Simulation summary

crystal, space group, system, method, remark, result, experiment
zinc-blende BeS, F-43m, "Li on Be's site, in the growth that favours it most", r2SCAN with HSE06 band edges, further charges may be stable, formation energy with Fermi level in mid gap 0.38 eV, -
copper indium selenide, #121, -, r2SCAN+rVV10, -, electron density of states mass 0.26 m_e; effective density of conduction states at 300 K 3.3e+18 per cm³; distance to the next conduction band 1.39 eV; hole mass 2.7 m_e; hole density of states mass 6.5 m_e; effective density of valence states at 300 K 4.2e+20 per cm³, "CuInSe2 (chalcopyrite, I-42d): hole mass = 0.71 m_e (300 K)"
Mg3Ag4Ga4, #12, -, DFT (r2SCAN), -, interband ε2 (3 eV) 12; interband ε2 (5 eV) 2.9, -
Zr2Ni4GaSb, #164, 121Sb Mössbauer effect, DFT (r2SCAN), -, isomer shift against InSb (Sb) 3.23 mm/s; quadrupole coupling (Sb) -3.28 mm/s; field gradient Vzz (Sb) 7.48 ×10²¹ V/m²; field gradient's asymmetry (Sb) 0.00, -
"amorphous Ta2O5-Bi2O3-TiO2 (29.3 mol% Bi2O3 and 27.6 mol% TiO2, balance Ta2O5)", -, -, r2SCAN+rVV10, a learned potential made the glass, electronic dielectric constant 4.90; static dielectric constant 30.4, -
tetragonal bismuthyl chloride, #129, "neutral vacancy on the O sublattice, 24-atom cell, from the pure elements", r2SCAN+D3(BJ), -, formation energy 4.24 eV, -
gadolinium calcium oxoborate, #8, -, DFT (r2SCAN), -, hole mass (along b) 2.4 m_e; hole mass (at 15° from [101]) 2.8 m_e; hole mass (at 28° from [10−1]) 15 m_e, -
TiSi3O8, C2, -, DFT-PBEsol, -, lattice constant a 7.425 Å; lattice constant b 7.435 Å; lattice constant c 7.374 Å, -
Na2Cu4S3, #12, -, DFT (r2SCAN), -, mean Bader basin volume (Na) 9.1 Å³; mean Bader basin volume (Cu) 12.7 Å³; mean Bader basin volume (S) 26.0 Å³, -
LaCrS3, #62, -, DFT (r2SCAN), -, field gradient Vzz (La) -2.97 ×10²¹ V/m²; field gradient's asymmetry (La) 0.48; quadrupole coupling size (La) 14.8 MHz; highest NQR line (La) 3.09 MHz; field gradient Vzz (Cr) -2.61 ×10²¹ V/m²; field gradient's asymmetry (Cr) 0.51, -
2H-copper scandium oxide, #194, N dopant on an O site, r2SCAN with HSE06 band edges, further charges may be stable, zero phonon line (electron capture at charge 0) 2.86 eV; relaxation energy (electron capture at charge 0) 0.46 eV; mean phonon energy (electron capture at charge 0) 69 meV; lower bound on the Huang Rhys factor (electron capture at charge 0) 6.7; classical barrier to nonradiative capture (electron capture at charge 0) 3.11 eV; emission peak if radiative (electron capture at charge 0) 2.40 eV, -
V4GaSiN2, P-6m2, -, PET-OMat-S (machine-learned potential), without LO-TO splitting, highest zone-center phonon frequency 590 cm⁻¹, -